Simulation summary

| crystal | space group | functional | result |
|---|---|---|---|
| TaO2 | I4_1/amd, #141 | DFT (r2SCAN) | unit-cell volume (Z = 4) 140.9 Å³; volume per atom 11.74 Å³ |
| Cd3MgO4 | Cmmm, #65 | DFT (r2SCAN) | unit-cell volume 195.2 Å³; number of atoms in the cell 16; volume per atom 12.20 Å³ |
| TaFe2NiO6 | P1, #1 | r2SCAN+U | unit-cell volume (Z = 1) 107.0 Å³ |
| Ir2BC3 | Fmm2, #42 | HSE12s | unit-cell volume (Z = 8) 420.2 Å³ |
| TlSnPTe | Cmc21 | r2SCAN+rVV10 | unit-cell volume (Z = 4) 487.2 Å³ |
| Pd5Mg4As4 | P-43m, #215 | DFT (r2SCAN) | unit-cell volume 228.5 Å³; number of formula units Z 1 |
| La3Ni2 | C2/m | DFT (r2SCAN) | unit-cell volume (Z = 4) 520.6 Å³; volume per atom 26.03 Å³ |
| BiMg2Ba6 | P-62m, #189 | r2SCAN+rVV10 | unit-cell volume 438.5 Å³; number of formula units Z 1; volume per atom 48.72 Å³ |
| TaCd2N3 | C2/m, #12 | DFT (r2SCAN) | unit-cell volume 301.9 Å³; number of atoms in the cell 24 |
| Zr4HfN4 | I4/m, #87 | DFT-PBEsol | unit-cell volume 234.9 Å³; number of formula units Z 2; volume per atom 13.05 Å³ |
| C14H9ClN2O2 | P2_1, #4 | r2SCAN+rVV10 | unit-cell volume (Z = 2) 572.3 Å³ |
| AlZn2AgO4 | I-42m, #121 | SevenNet-l3i5+D3(BJ) (machine-learned potential) | unit-cell volume 197.6 Å³; number of atoms in the cell 16 |